compound  space group  functional  result
InTiS2  R-3m  r²SCAN  NN Ti–S separation 2.42 Å; NN In–S separation 2.86 Å
BaCuGa2  Cmcm  r²SCAN  NN Cu–Ga separation 2.48 Å; NN Ba–Cu separation 3.40 Å
tetragonal ScTi₄Fe₅  P4/mmm, No. 123  r²SCAN  NN Ti–Fe separation 2.49 Å; NN Sc–Fe separation 2.69 Å
orthorhombic Y₄Ni₂C₅  Pmm2, No. 25  r²SCAN  shortest C–C distance 1.39 Å; NN Ni–C separation 1.93 Å; NN Y–C separation 2.38 Å